DFT results

When CdSnO₃ [C2/m, monoclinic] is calculated with PBEsol, the cell volume V (Z = 4) is 272.5 Å³ and the volume per atom is 13.62 Å³.
When CuMnO₂ [P1̄, triclinic] is calculated with PET-OMat-S (machine-learned potential), the volume of the conventional unit cell is 48.48 Å³ and the number of atoms in the cell is 4.
When BaScIr [P4/nmm, tetragonal] is calculated with r2SCAN, the unit cell volume is 180.8 Å³ and the number of formula units Z is 2.
When PtAu₃Al₈ [Pm3̄m, cubic] is calculated with r2SCAN, the cell volume is 214.3 Å³ and the number of atoms in the cell is 12.